Simulation summary

We ran r²SCAN with spin-orbit coupling on LiInS2 (space group Pmc21) and found that its VBM spin splitting (r2SCAN) is 1 meV, its Rashba spin-orbit coupling strength at the top of the valence band in r2SCAN is 0.07 eV Å, its r2SCAN share of the spin texture along one axis near the VBM is 100 %, its overall single-axis fraction of the VBM spin texture (r2SCAN) is 99 % and its conduction-band-edge spin splitting calculated with r²SCAN is 0.000 meV. When KMgBi (space group P4/nmm) is calculated with r²SCAN with spin-orbit coupling, the VBM spin splitting (r2SCAN) is 0.000 meV, the Rashba spin-orbit coupling strength at the top of the valence band in r2SCAN is 0.00 eV Å, the conduction-band-edge spin splitting calculated with r²SCAN is 0.000 meV, the αR (CBM, r2SCAN) is 0.00 eV Å and the valence-band-edge valley splitting calculated with r²SCAN is 0.000 meV. We ran r²SCAN with spin-orbit coupling on GeCl2 (space group P41212) and found that its VBM spin splitting (r2SCAN) is 0.000 meV, its conduction-band-edge spin splitting calculated with r²SCAN is 7 meV and its valence-band-edge valley splitting calculated with r²SCAN is 0.000 meV. When LuAgSe2 (space group P-3m1) is calculated with r²SCAN with spin-orbit coupling, the VBM spin splitting (r2SCAN) is 0.000 meV, the Rashba spin-orbit coupling strength at the top of the valence band in r2SCAN is 0.00 eV Å, the conduction-band-edge spin splitting calculated with r²SCAN is 0.000 meV, the αR (CBM, r2SCAN) is 0.00 eV Å and the valence-band-edge valley splitting calculated with r²SCAN is 0.000 meV. When Rb2NiSb2 (space group Cmcm) is calculated with r²SCAN with spin-orbit coupling, the VBM spin splitting (r2SCAN) is 0.000 meV, the Rashba spin-orbit coupling strength at the top of the valence band in r2SCAN is 0.00 eV Å, the conduction-band-edge spin splitting calculated with r²SCAN is 0.000 meV, the αR (CBM, r2SCAN) is 0.00 eV Å and the valence-band-edge valley splitting calculated with r²SCAN is 0.000 meV. When KSnP (space group P3m1) is calculated with r²SCAN with spin-orbit coupling, the VBM spin splitting (r2SCAN) is 7 meV, the Rashba spin-orbit coupling strength at the top of the valence band in r2SCAN is 0.09 eV Å, the r2SCAN share of the spin texture along one axis near the VBM is 50 %, the conduction-band-edge spin splitting calculated with r²SCAN is 52 meV and the valence-band-edge valley splitting calculated with r²SCAN is 0.000 meV. We ran r²SCAN with spin-orbit coupling on BaAlPbH (space group P3m1) and found that its VBM spin splitting (r2SCAN) is 0.000 meV, its Rashba spin-orbit coupling strength at the top of the valence band in r2SCAN is 0.05 eV Å, its conduction-band-edge spin splitting calculated with r²SCAN is 0.000 meV, its αR (CBM, r2SCAN) is 0.08 eV Å and its r²SCAN single-axis weight of the spin polarisation at the bottom of the conduction band is 50 %. When K3BiBr3Cl3 (space group Pc) is calculated with r²SCAN with spin-orbit coupling, the VBM spin splitting (r2SCAN) is 16 meV, the Rashba spin-orbit coupling strength at the top of the valence band in r2SCAN is 0.20 eV Å, the r2SCAN share of the spin texture along one axis near the VBM is 100 %, the overall single-axis fraction of the VBM spin texture (r2SCAN) is 92 % and the conduction-band-edge spin splitting calculated with r²SCAN is 1 meV. When Bi2InAlSe6 (space group P3m1) is calculated with r²SCAN with spin-orbit coupling, the VBM spin splitting (r2SCAN) is 97 meV, the conduction-band-edge spin splitting calculated with r²SCAN is 73 meV, the αR (CBM, r2SCAN) is 1.08 eV Å, the r²SCAN single-axis weight of the spin polarisation at the bottom of the conduction band is 50 % and the r2SCAN overall share of conduction-band-edge spins along a single axis is 50 %. When TlAgCd2Se4 (space group I-42m) is calculated with r²SCAN with spin-orbit coupling, the VBM spin splitting (r2SCAN) is 0.000 meV, the Rashba spin-orbit coupling strength at the top of the valence band in r2SCAN is 0.10 eV Å, the r2SCAN share of the spin texture along one axis near the VBM is 50 %, the overall single-axis fraction of the VBM spin texture (r2SCAN) is 50 % and the conduction-band-edge spin splitting calculated with r²SCAN is 1 meV. We ran r²SCAN with spin-orbit coupling on SnI2 (space group C2/m) and found that its VBM spin splitting (r2SCAN) is 0.000 meV, its Rashba spin-orbit coupling strength at the top of the valence band in r2SCAN is 0.00 eV Å, its conduction-band-edge spin splitting calculated with r²SCAN is 0.000 meV, its αR (CBM, r2SCAN) is 0.00 eV Å and its valence-band-edge valley splitting calculated with r²SCAN is 0.000 meV. We ran r²SCAN with spin-orbit coupling on Zn2SeBr2 (space group P-4m2) and found that its VBM spin splitting (r2SCAN) is 1 meV, its Rashba spin-orbit coupling strength at the top of the valence band in r2SCAN is 0.11 eV Å, its conduction-band-edge spin splitting calculated with r²SCAN is 0.000 meV, its αR (CBM, r2SCAN) is 0.05 eV Å and its valence-band-edge valley splitting calculated with r²SCAN is 0.000 meV. We ran r²SCAN with spin-orbit coupling on K2PdI2Br4 (space group I4/mmm) and found that its VBM spin splitting (r2SCAN) is 0.000 meV, its Rashba spin-orbit coupling strength at the top of the valence band in r2SCAN is 0.00 eV Å, its conduction-band-edge spin splitting calculated with r²SCAN is 0.000 meV, its αR (CBM, r2SCAN) is 0.00 eV Å and its valence-band-edge valley splitting calculated with r²SCAN is 0.000 meV. When Ba2YPaO6 (space group R-3) is calculated with r²SCAN with spin-orbit coupling, the VBM spin splitting (r2SCAN) is 0.000 meV, the Rashba spin-orbit coupling strength at the top of the valence band in r2SCAN is 0.00 eV Å, the conduction-band-edge spin splitting calculated with r²SCAN is 0.000 meV, the αR (CBM, r2SCAN) is 0.00 eV Å and the valence-band-edge valley splitting calculated with r²SCAN is 0.000 meV. When LiCaBi (space group P-62m) is calculated with r²SCAN with spin-orbit coupling, the VBM spin splitting (r2SCAN) is 0.000 meV, the Rashba spin-orbit coupling strength at the top of the valence band in r2SCAN is 0.00 eV Å, the conduction-band-edge spin splitting calculated with r²SCAN is 0.000 meV and the αR (CBM, r2SCAN) is 0.00 eV Å. We ran r²SCAN with spin-orbit coupling on RbBr3 (space group R-3m) and found that its VBM spin splitting (r2SCAN) is 0.000 meV, its Rashba spin-orbit coupling strength at the top of the valence band in r2SCAN is 0.00 eV Å, its conduction-band-edge spin splitting calculated with r²SCAN is 0.000 meV, its αR (CBM, r2SCAN) is 0.00 eV Å and its valence-band-edge valley splitting calculated with r²SCAN is 0.000 meV. We ran r²SCAN with spin-orbit coupling on KNaPb2O3 (space group C2) and found that its VBM spin splitting (r2SCAN) is 10 meV, its Rashba spin-orbit coupling strength at the top of the valence band in r2SCAN is 0.39 eV Å, its r2SCAN share of the spin texture along one axis near the VBM is 60 %, its overall single-axis fraction of the VBM spin texture (r2SCAN) is 60 % and its conduction-band-edge spin splitting calculated with r²SCAN is 176 meV. We ran r²SCAN with spin-orbit coupling on LuCd2InS4 (space group P-3m1) and found that its VBM spin splitting (r2SCAN) is 0.000 meV, its Rashba spin-orbit coupling strength at the top of the valence band in r2SCAN is 0.00 eV Å, its conduction-band-edge spin splitting calculated with r²SCAN is 0.000 meV, its αR (CBM, r2SCAN) is 0.00 eV Å and its valence-band-edge valley splitting calculated with r²SCAN is 0.000 meV. We ran r²SCAN with spin-orbit coupling on Sb4Te3Se3 (space group Cm) and found that its VBM spin splitting (r2SCAN) is 21 meV, its Rashba spin-orbit coupling strength at the top of the valence band in r2SCAN is 1.38 eV Å, its r2SCAN share of the spin texture along one axis near the VBM is 76 %, its overall single-axis fraction of the VBM spin texture (r2SCAN) is 75 % and its conduction-band-edge spin splitting calculated with r²SCAN is 49 meV. We ran r²SCAN with spin-orbit coupling on AgSiF5 (space group I-4) and found that its VBM spin splitting (r2SCAN) is 0.000 meV, its conduction-band-edge spin splitting calculated with r²SCAN is 0.000 meV, its αR (CBM, r2SCAN) is 0.00 eV Å and its valence-band-edge valley splitting calculated with r²SCAN is 0.000 meV. We ran r²SCAN with spin-orbit coupling on InZrS3Cl (space group P21/m) and found that its VBM spin splitting (r2SCAN) is 0.000 meV, its Rashba spin-orbit coupling strength at the top of the valence band in r2SCAN is 0.00 eV Å, its conduction-band-edge spin splitting calculated with r²SCAN is 0.000 meV, its αR (CBM, r2SCAN) is 0.00 eV Å and its valence-band-edge valley splitting calculated with r²SCAN is 0.000 meV. When Hg3S2F2 (space group I213) is calculated with r²SCAN with spin-orbit coupling, the VBM spin splitting (r2SCAN) is 11 meV, the Rashba spin-orbit coupling strength at the top of the valence band in r2SCAN is 0.16 eV Å, the r2SCAN share of the spin texture along one axis near the VBM is 88 %, the overall single-axis fraction of the VBM spin texture (r2SCAN) is 33 % and the conduction-band-edge spin splitting calculated with r²SCAN is 0.000 meV. When LiBiO2 (space group P2/c) is calculated with r²SCAN with spin-orbit coupling, the VBM spin splitting (r2SCAN) is 0.000 meV, the Rashba spin-orbit coupling strength at the top of the valence band in r2SCAN is 0.00 eV Å, the conduction-band-edge spin splitting calculated with r²SCAN is 0.000 meV, the αR (CBM, r2SCAN) is 0.00 eV Å and the valence-band-edge valley splitting calculated with r²SCAN is 0.000 meV. When CdBrF (space group Pnma) is calculated with r²SCAN with spin-orbit coupling, the VBM spin splitting (r2SCAN) is 0.000 meV, the Rashba spin-orbit coupling strength at the top of the valence band in r2SCAN is 0.00 eV Å, the conduction-band-edge spin splitting calculated with r²SCAN is 0.000 meV, the αR (CBM, r2SCAN) is 0.00 eV Å and the valence-band-edge valley splitting calculated with r²SCAN is 0.000 meV. When LiAu2Cl3 (space group C2221) is calculated with r²SCAN with spin-orbit coupling, the VBM spin splitting (r2SCAN) is 2 meV, the Rashba spin-orbit coupling strength at the top of the valence band in r2SCAN is 0.04 eV Å, the conduction-band-edge spin splitting calculated with r²SCAN is 0.000 meV, the αR (CBM, r2SCAN) is 0.00 eV Å and the valence-band-edge valley splitting calculated with r²SCAN is 0.000 meV. When CsPbBi (space group C2221) is calculated with r²SCAN with spin-orbit coupling, the VBM spin splitting (r2SCAN) is 17 meV, the Rashba spin-orbit coupling strength at the top of the valence band in r2SCAN is 0.45 eV Å, the r2SCAN share of the spin texture along one axis near the VBM is 100 %, the overall single-axis fraction of the VBM spin texture (r2SCAN) is 100 % and the conduction-band-edge spin splitting calculated with r²SCAN is 290 meV.